{"compound": "tetragonal IrPt4", "space_group": "I4/m", "method": "MS-PBEl", "unit cell volume [Å³]": 146.9, "number of atoms in the cell": 10, "volume per atom [Å³]": 14.69}
{"compound": "tetragonal RuPt3", "space_group": "I4/mmm", "method": "PET-MAD-S 1.6 (machine-learned potential)", "unit cell volume (8 atoms) [Å³]": 118.3}
{"compound": "wurtzite BeO", "space_group": "P63mc", "method": "LDA", "unit cell volume (Z = 2) [Å³]": 26.60}
{"compound": "CsYHgSe3", "space_group": "Cmcm", "method": "GGA-PBEsol", "unit cell volume [Å³]": 730.8, "number of formula units Z": 4}
{"compound": "tetragonal K2PdBr4", "space_group": "P4/mmm", "method": "r2SCAN+rVV10", "unit cell volume [Å³]": 227.8, "number of formula units Z": 1}
{"compound": "tetragonal K2ZnSn2Se6", "space_group": "P4/ncc", "method": "revPBE", "remark": "it relaxed far from the starting structure", "unit cell volume (44 atoms) [Å³]": 1563}
{"compound": "FrK2As", "space_group": "Fm-3m", "method": "r2SCAN+D4", "unit cell volume (Z = 4) [Å³]": 579.7}
{"compound": "orthorhombic Sr2CuGeSi2", "space_group": "Fmmm", "method": "GGA-PBEsol", "unit cell volume [Å³]": 1073, "number of formula units Z": 8}
{"compound": "triclinic C6H12CaO12S2", "space_group": "P-1", "method": "r2SCAN+rVV10", "unit cell volume (Z = 2) [Å³]": 680.5}
{"compound": "monoclinic Ru2PtCuAl2", "space_group": "C2", "method": "SOGGA11", "unit cell volume (12 atoms) [Å³]": 168.0}
{"compound": "cubic ScCu4Si", "space_group": "F-43m", "method": "r²SCAN", "unit cell volume [Å³]": 321.6, "number of atoms in the cell": 24, "volume per atom [Å³]": 13.40}
{"compound": "hexagonal HgZnTe2", "space_group": "P63mc", "method": "GGA-PBEsol", "unit cell volume [Å³]": 249.5, "number of formula units Z": 2}
{"compound": "Ca2AlNO2", "space_group": "Cmc21", "method": "r2SCAN+D3(BJ)", "unit cell volume (24 atoms) [Å³]": 346.8}
{"compound": "tetragonal NaClF", "space_group": "I4/mmm", "method": "LDA", "unit cell volume [Å³]": 189.1, "number of formula units Z": 4}
{"compound": "WC-type ZrSe", "method": "LDA", "unit cell volume (Z = 1) [Å³]": 37.92, "volume per atom [Å³]": 18.96}
{"compound": "cubic Co2ZnAl", "space_group": "Fm-3m", "method": "GGA-PBEsol", "unit cell volume [Å³]": 180.2, "number of atoms in the cell": 16}
{"compound": "Ba6IrO2", "space_group": "C2/m", "method": "r2SCAN+rVV10", "unit cell volume [Å³]": 776.7, "number of formula units Z": 2}
{"compound": "tetragonal LaSc2Ga3", "space_group": "P4/mmm", "method": "r2SCAN+SOC", "unit cell volume [Å³]": 126.7, "number of formula units Z": 1}
{"compound": "2H-SrNiO3", "method": "HISS+SOC", "unit cell volume [Å³]": 117.0, "number of atoms in the cell": 10, "volume per atom [Å³]": 11.70}
{"compound": "monoclinic MnWO4", "space_group": "P2/c", "method": "r²SCAN", "unit cell volume [Å³]": 136.8, "number of formula units Z": 2, "volume per atom [Å³]": 11.40}
{"compound": "orthorhombic InAlTe2", "space_group": "Pmn21", "method": "r2SCAN+rVV10", "unit cell volume [Å³]": 242.6, "number of formula units Z": 2}
{"compound": "hexagonal YHTe", "space_group": "P-6m2", "method": "HSE", "unit cell volume [Å³]": 58.05, "number of formula units Z": 1, "volume per atom [Å³]": 19.35}
{"compound": "orthorhombic TiSi3O8", "space_group": "Fmm2", "method": "MACE-MPA-0 (machine-learned potential)", "unit cell volume [Å³]": 941.3, "number of formula units Z": 4}
{"compound": "rhombohedral K2TaNbO6", "space_group": "R3m", "method": "r²SCAN", "unit cell volume (hexagonal axes, 30 atoms) [Å³]": 385.5}
{"compound": "MgAl2ZrO6", "space_group": "R32", "method": "GGA-PBEsol", "unit cell volume (hexagonal axes, Z = 3) [Å³]": 282.2, "volume per atom [Å³]": 9.406}
{"compound": "SrTa2O6", "space_group": "P4/mmm", "method": "r²SCAN", "unit cell volume [Å³]": 123.3, "number of formula units Z": 1}
{"compound": "TaW3SSe7", "space_group": "P3m1", "method": "rev-vdW-DF2", "unit cell volume (Z = 1) [Å³]": 247.4}
{"compound": "trigonal Te", "space_group": "P3121", "method": "r²SCAN", "unit cell volume (3 atoms) [Å³]": 107.8}
{"compound": "L12 Fe3Pt", "method": "GGA-PBEsol", "unit cell volume (4 atoms) [Å³]": 49.94}
{"compound": "orthorhombic Pb2HfTiO6", "space_group": "Amm2", "method": "PBE+U", "unit cell volume [Å³]": 275.6, "number of formula units Z": 2, "volume per atom [Å³]": 13.78}
{"compound": "tetragonal Cs2Ba4Sc20Hf2Ge6N17", "space_group": "I4/mmm", "method": "r²SCAN", "unit cell volume [Å³]": 1814, "number of atoms in the cell": 102}
{"compound": "tetragonal Li2CaOS", "space_group": "P4/mmm", "method": "r²SCAN", "unit cell volume [Å³]": 72.64, "number of atoms in the cell": 5}